DFT results

Formula, Symmetry, Method, Result
hafnium(IV) silicate, Fmmm, MACE-MPA-0 (machine-learned potential), volume of the unit cell 1151 Å³; number of formula units Z 8
vanadium(IV) oxide(M1), P2_1/c, GGA-PBE, volume of the unit cell (Z = 4) 119.4 Å³; volume per atom 9.950 Å³
BaMg2AgGa, I4mm, PET-MAD-S 1.6 (machine-learned potential), volume of the unit cell (10 atoms) 260.4 Å³; volume per atom 26.04 Å³
Hg4SSe2Te, C2/m, HSE, volume of the unit cell (16 atoms) 388.5 Å³
TaNbMo8, P4/m, GGA-PBEsol, volume of the unit cell 157.3 Å³; number of formula units Z 1
MgWSiO6, P312, r²SCAN, volume of the unit cell 84.06 Å³; number of atoms in the cell 9
Pd2Ni3GeSi3, Amm2, GGA-PBEsol, volume of the unit cell 230.4 Å³; number of formula units Z 2
BaCa2(O2)3, P6_3/mcm, r²SCAN, volume of the unit cell 283.0 Å³; number of atoms in the cell 18; volume per atom 15.72 Å³
CuZnIn2, Amm2, r²SCAN, volume of the unit cell 150.9 Å³; number of atoms in the cell 8
Mg19Zn8N18, P31m, r²SCAN, volume of the unit cell (45 atoms) 548.5 Å³; volume per atom 12.19 Å³
GaInAl2N4, P4/mmm, GGA-PBEsol, volume of the unit cell 78.72 Å³; number of atoms in the cell 8; volume per atom 9.839 Å³
BiXeBr3, I4_132, r2SCAN+rVV10, volume of the unit cell (40 atoms) 1571 Å³; volume per atom 39.28 Å³